At the PET-OMAD-S (machine-learned potential) level, tetragonal intermetallic RuIn2 (space group No. 123) shows a unit cell volume of 62.28 Å³, a number of atoms in the cell of 3 and a volume per atom of 20.76 Å³.